Calculated properties

| Compound | Functional | Remark | Result |
|---|---|---|---|
| a-Si<sub>0.88</sub>Zr<sub>0.12</sub>O<sub>0.286</sub>N<sub>1.143</sub> | r2SCAN with HSE06's shift | a learned potential made the glass | calculated Tauc-plot optical bandgap 3.868 eV; refractive index n at λ = 633 nm 2.043 |
| a-(HfO<sub>2</sub>)<sub>0.615</sub>(SiO<sub>2</sub>)<sub>0.286</sub>(La<sub>2</sub>O<sub>3</sub>)<sub>0.099</sub> | r2SCAN with HSE06's shift | a learned potential made the glass | calculated Tauc-plot optical bandgap 5.88 eV; refractive index n at λ = 633 nm 1.925 |
| a-Sb<sub>58</sub>Te<sub>20</sub>Se<sub>22</sub> (at.%) | r2SCAN with HSE06's shift | a learned potential made the glass; this method failed a lab check: Tauc gap, between like materials | calculated Tauc-plot optical bandgap 0.487 eV |
| amorphous Si78P16Al6 oxide | r2SCAN with HSE06's shift | a learned potential made the glass | calculated Tauc-plot optical bandgap 7.87 eV; refractive index n at λ = 633 nm 1.450 |
| a-Al<sub>0.78</sub>Si<sub>0.22</sub>O<sub>1.447</sub>N<sub>0.109</sub> | r2SCAN with HSE06's shift | a learned potential made the glass | calculated Tauc-plot optical bandgap 5.640 eV; refractive index n at λ = 633 nm 1.664 |
| a-(SiO<sub>2</sub>)<sub>0.942</sub>(B<sub>2</sub>O<sub>3</sub>)<sub>0.058</sub> | r2SCAN with HSE06's shift | a learned potential made the glass | calculated Tauc-plot optical bandgap 8.125 eV; refractive index n at λ = 633 nm 1.454 |
| a-(B<sub>2</sub>O<sub>3</sub>)<sub>0.342</sub>(SiO<sub>2</sub>)<sub>0.658</sub> | r2SCAN with HSE06's shift | a learned potential made the glass | calculated Tauc-plot optical bandgap 8.220 eV; refractive index n at λ = 633 nm 1.460 |
| a-(SnO<sub>2</sub>)<sub>0.72</sub>(MgO)<sub>0.15</sub>(WO<sub>3</sub>)<sub>0.13</sub> | r2SCAN with HSE06's shift | a learned potential made the glass | calculated Tauc-plot optical bandgap 3.080 eV; refractive index n at λ = 633 nm 2.016 |
| amorphous Hf83La17 oxynitride with 31% N | r2SCAN with HSE06's shift | a learned potential made the glass | calculated Tauc-plot optical bandgap 3.386 eV; refractive index n at λ = 633 nm 2.319 |
| a-(Ta<sub>2</sub>O<sub>5</sub>)<sub>0.471</sub>(TiO<sub>2</sub>)<sub>0.382</sub>(ZrO<sub>2</sub>)<sub>0.147</sub> | r2SCAN with HSE06's shift | a learned potential made the glass | calculated Tauc-plot optical bandgap 4.438 eV; refractive index n at λ = 633 nm 2.225 |
| non-crystalline Hf0.57Zr0.23Ta0.15Si0.05O2.075 | r2SCAN with HSE06's shift | a learned potential made the glass | calculated Tauc-plot optical bandgap 4.995 eV; refractive index n at λ = 633 nm 2.115 |
| a-Ge<sub>25</sub>Sb<sub>16</sub>Se<sub>59</sub> (at.%) | r2SCAN with HSE06's shift | a learned potential made the glass; this method failed a lab check: Tauc gap, between like materials | calculated Tauc-plot optical bandgap 1.347 eV |